{"formula": "Li9Mg8Ni2", "sg": "Cmmm", "xc": "r2SCAN", "volumetric mass density [g cm⁻³]": 1.81, "decomposition energy ΔEd (compound minus competing phases) [meV atom⁻¹]": 46, "cohesive energy (E_coh) [eV/atom]": 1.98, "total density of states (TDOS) at EF [per eV per atom]": 0.44}
{"formula": "brannerite-type magnesium metavanadate", "sg": "C2/m, #12", "case": "evaluated at temperature T = 600 K", "xc": "r²SCAN+rVV10", "median mean free path Λ of thermal energy carriers [nm]": 4.0, "κ-weighted median phonon speed [km s⁻¹]": 3.4, "median lifetime of the phonons responsible for heat conduction [ps]": 1.1}
{"formula": "Hf2ZrCu", "sg": "P4/mmm, #123", "xc": "HSE06", "N(E) within ~0.2 eV of EF [states/eV per atom]": 0.576, "average Fermi velocity [10⁵ m/s]": 3.316}
{"formula": "BiSbF", "sg": "P1, #1", "xc": "r²SCAN+rVV10", "volumetric mass density [g cm⁻³]": 7.98, "decomposition energy ΔEd (compound minus competing phases) [meV atom⁻¹]": 52, "cohesive energy (E_coh) [eV/atom]": 3.22, "total density of states (TDOS) at EF [per eV per atom]": 0.13}
{"formula": "YMn4Si2", "sg": "Cmmm, #65", "xc": "r2SCAN", "Vzz at the Y nucleus [×10²¹ V/m²]": -1.65, "yttrium electric field gradient (EFG) asymmetry parameter": 0.42, "Vzz at the Si nucleus [×10²¹ V/m²]": 2.49, "silicon electric field gradient (EFG) asymmetry parameter": 0.05}
{"formula": "LiLa2VO6", "sg": "P-1, #2", "xc": "r2SCAN", "modulus of rigidity [GPa]": 44.2, "Young's modulus E [GPa]": 116, "Poisson's ratio": 0.31, "volumetric mass density [g cm⁻³]": 5.13, "B [GPa]": 102, "elastic anisotropy (universal index)": 0.55}
{"formula": "FeSi2", "sg": "Cmce", "xc": "derived from AMSET without the carriers' screening of phonons (r²SCAN's bands fitted to HSE06's, with spin-orbit coupling), and from the phonons' Boltzmann equation (r²SCAN)", "dimensionless figure of merit at 600 K, optimized over hole concentration, with the phonon thermal conductivity scaled from 300 K": 0.168}
{"formula": "MgInRhO4", "sg": "P4_122, #91", "xc": "r2SCAN", "r²SCAN energy gap without spin-orbit interaction [eV]": 1.30}